Calculated properties

SrO2 (#1) by r²SCANh → total magnetic moment per formula unit 0.00 μB